Simulation summary

r2SCAN predicts that Ar2AgBiF6 [Fm-3m] has a volume of the conventional unit cell of 690.8 Å³, a number of atoms in the cell of 40 and a volume per atom of 17.27 Å³.
HSE06 gives CdAl3N [Pm-3m] a cell volume V (5 atoms) of 71.13 Å³.
r2SCAN predicts that WO2 [No. 14] has a cell volume of 119.2 Å³ and a number of atoms in the cell of 12.
PET-MAD-S 1.6 (machine-learned potential) predicts that GaAl2B2P3N2 [No. 44] has a unit cell volume (20 atoms) of 261.9 Å³ and a volume per atom of 13.10 Å³.
PBE+D3 predicts that ZnS2 [No. 205] has a volume of the unit cell (Z = 4) of 206.5 Å³.
r2SCAN+U+rVV10 predicts that Li2MnNpCl8 [No. 10] has a unit cell volume of 279.8 Å³, a number of formula units Z of 1 and a volume per atom of 23.32 Å³.
r2SCAN predicts that garnet-type Na3Ga3Te2O12 has a unit cell volume of 1894 Å³ and a number of formula units Z of 8.
r2SCAN predicts that Mg2ZrIr3 [No. 65] has a unit-cell volume of 378.0 Å³ and a number of atoms in the cell of 24.
r2SCAN+rVV10 predicts that Fr2NaAlP2 [No. 72] has a unit-cell volume of 714.7 Å³, a number of atoms in the cell of 24 and a volume per atom of 29.78 Å³.
PBEsol gives Cd3Sn3Se5Te [No. 12] a unit-cell volume of 601.0 Å³, a number of atoms in the cell of 24 and a volume per atom of 25.04 Å³.
PET-OMAD-S (machine-learned potential) predicts that SnCdSeTe [No. 123] has a unit cell volume of 106.3 Å³, a number of atoms in the cell of 4 and a volume per atom of 26.58 Å³.
r2SCAN predicts that Ni3Au3Pd2 [No. 21] has a conventional cell volume (16 atoms) of 232.1 Å³.
PBE gives NaCu3O2 [No. 166] a cell volume (hexagonal axes) of 275.7 Å³ and a number of formula units Z of 3.
optB88-vdW predicts that Rb3Nb2AsSe11 [No. 9] has a volume of the unit cell (Z = 4) of 2000 Å³.
Stillinger-Weber (force field) gives HgZnSe2 [No. 33] a volume of the unit cell of 405.3 Å³ and a number of formula units Z of 4.
PET-OMat-S (machine-learned potential) gives Au4Sn3Sb [No. 25] a volume of the unit cell of 183.6 Å³, a number of formula units Z of 1 and a volume per atom of 22.95 Å³.
r2SCAN predicts that LiSrBi2 [No. 129] has a unit cell volume (Z = 2) of 242.6 Å³.
r2SCAN predicts that Tl2O3 [No. 206] has a cell volume V of 1193 Å³, a number of atoms in the cell of 80 and a volume per atom of 14.91 Å³.
r2SCAN+U predicts that BaCeI4 [C2/c] has a unit-cell volume of 1016 Å³ and a number of atoms in the cell of 24.
r2SCAN+rVV10 gives Ta3Br7 [No. 64] a unit cell volume (Z = 8) of 2165 Å³ and a volume per atom of 27.06 Å³.
r2SCAN+rVV10 predicts that LiAlGe2As4 [No. 82] has a conventional cell volume (16 atoms) of 359.4 Å³.
r2SCAN gives ZrNb4 [No. 12] a unit cell volume of 189.1 Å³, a number of formula units Z of 2 and a volume per atom of 18.91 Å³.
r2SCAN predicts that Ba3FeSn2O9 [No. 164] has a cell volume of 203.1 Å³ and a number of formula units Z of 1.
rev-vdW-DF2 predicts that TaMoS3Te [No. 156] has a cell volume of 123.9 Å³, a number of atoms in the cell of 6 and a volume per atom of 20.65 Å³.
r2SCAN gives PdPtCu2O4 [No. 10] a unit cell volume (Z = 1) of 88.61 Å³ and a volume per atom of 11.08 Å³.
r2SCAN gives La2NAs [No. 123] a unit cell volume (Z = 1) of 98.71 Å³ and a volume per atom of 24.68 Å³.
PET-MAD-S 1.6 (machine-learned potential) gives AgIn2 [No. 12] (remark: doubtful) a volume of the conventional unit cell of 135.2 Å³ and a number of formula units Z of 2.
rev-vdW-DF2 predicts that Al2TeSe [No. 187] has a cell volume of 451.7 Å³ and a number of formula units Z of 4.
PET-OMat-S (machine-learned potential) gives AgCu2Sn5 [No. 8] (remark: doubtful: it relaxed to a cell whose proportions differ from the given one's by over 8%) a volume of the unit cell (Z = 2) of 358.0 Å³.
PBEsol predicts that rhombohedral perovskite LaGaO3 has a cell volume V (hexagonal axes, Z = 6) of 351.1 Å³.
PBE gives InAlAsSb [Pmm2] a cell volume V of 117.9 Å³ and a number of atoms in the cell of 4.
HSE06 gives WRuAl2 [No. 38] a unit cell volume (16 atoms) of 230.2 Å³ and a volume per atom of 14.39 Å³.